DFT results

At the r2SCAN level, interstitial oxygen in Ta₂GaC MAX phase shows a single-atom oxygen binding energy in the host of 2.72 eV, a V(host + one O atom) − V(host) of 5.0 Å3 and a difference in total cell magnetic moment (with minus without one interstitial O atom) of 0.00 Bohr magnetons.